Calculated properties

r2SCAN run on Ca4CePu3N8 in R-3m finished: d_NN(Pu–N) = 2.37 Å, d_NN(Ce–N) = 2.41 Å, d_NN(Ca–N) = 2.56 Å
r2SCAN run on B4 Mg1 Mn1 in #65 finished: highest magnon speed = 58 km/s
r2SCAN run on La1 Ni1 Pd1 Y1 in #38 finished: imaginary dielectric function ε_2 (interband only) at 0.5 eV = 54, imaginary dielectric function ε_2 (interband only) at 0.75 eV = 38, imaginary dielectric function ε_2 (interband only) at 1 eV = 23, imaginary dielectric function ε_2 (interband only) at 1.25 eV = 20, imaginary dielectric function ε_2 (interband only) at 1.5 eV = 18, imaginary dielectric function ε_2 (interband only) at 2 eV = 18
r2SCAN run on B2 Ga1 Mo2 Ru5 in #127 finished: C_abs/V of a small sphere in water (400–700 nm) = 8.7 μm²/μm³, C_abs/V of a small sphere in water (700–1350 nm) = 2.7 μm²/μm³
r2SCAN with HSE06 band edges run on Mg2SiO4 in P-3m1, interstitial H, in the growth that favours it most finished: formation energy E_f of the defect with charge +1 for a Fermi level at the top of the valence band = -1.75 eV, formation energy E_f of the defect with charge -1 for a Fermi level at the top of the valence band = 7.73 eV
r2SCAN+rVV10 run on C4H8Br2O2Zn in #14 finished: bulk modulus K = 14 GPa
r2SCAN run on Ge1 H1 Pt2 Pu1 in #63 finished: abs(m_spin) on Pu (SOC) = 4.59 μB
r2SCANh run on Al3 Cu4 O32 S8 Sc1 in #12 finished: magnetic moment = 0.00 μ_B/atom
HSE06 run on Al4 Ge2 La1 Ni1 in #166 (remark: without LO-TO splitting) finished: top zone-centre optical mode = 330 cm⁻¹
r2SCAN run on Al4 Co1 La1 in #63 finished: real permittivity ε′ at 633 nm = 3.3, ε_2 at 633 nm = 22
r2SCAN run on Ca1 Ga3 Pt1 in #63 finished: unscreened Drude plasma frequency ħω_p = 4.32 eV, minimum principal-axis bare plasma energy ħω_p,min = 3.88 eV, energy of the lowest-lying plasmon = 13.31 eV, −ε_1/ε_2 at 633 nm = 0.11, solar-weighted absorptance of an optically thick sample = 40 %, visible light transmittance of a 10 nm film = 23 %
LAK run on Ca1 Cd3 Zn1 in #107 (remark: doubtful: it includes the strain energy of another functional's geometry) finished: ΔH_f = -0.13 eV atom⁻¹
HSE06 run on K4PaPu3S8 in R-3m finished: calculated band-gap energy = 0.00 eV
r2SCAN run on Al3 Hf3 Ir2 Pd1 in #189 finished: reflectivity at 450 nm = 51 %, reflectivity at 550 nm = 48 %, reflectivity at 633 nm = 54 %, reflectivity at 650 nm = 54 %
r2SCAN run on C1 Re1 W1 in #186 finished: cell volume per atom = 12.0 Å^3/atom
HISS run on W2Se3Te in Cm finished: calculated band-gap energy = 1.46 eV